| Compound | Space group | Method | Remark | Result |
|---|---|---|---|---|
| monoclinic PZn2 | C2/m | HSE06 | - | cell volume V (12 atoms) 196.0 Å³ |
| orthorhombic InAsO4 (indium arsenate) | C2221 | PBEsol | doubtful: it relaxed to a cell whose proportions differ from the given one's by over 8% | conventional cell volume 362.0 Å³; number of atoms in the cell 24; volume per atom 15.08 Å³ |
| bcc tantalum | - | SevenNet-0 (machine-learned potential) | - | conventional cell volume (2 atoms) 36.61 Å³; volume per atom 18.30 Å³ |
| Na2La2Ti3O10 | I4/mmm | r2SCAN | - | conventional cell volume (34 atoms) 421.9 Å³; volume per atom 12.41 Å³ |
| cubic BiO4Pt3 | Pm-3n | r2SCAN | - | volume of the unit cell (Z = 2) 209.0 Å³; volume per atom 13.06 Å³ |
| rhombohedral F6OsRa | R-3m | r2SCAN | - | volume of the conventional unit cell (hexagonal axes, Z = 3) 374.2 Å³ |
| TiTaMo3 | Fmm2 | PET-MAD-S 1.6 (machine-learned potential) | - | conventional cell volume 324.4 Å³; number of formula units Z 4 |
| triclinic Mo6S8Zr | P1 | r2SCAN | - | volume of the unit cell 284.7 Å³; number of atoms in the cell 15; volume per atom 18.98 Å³ |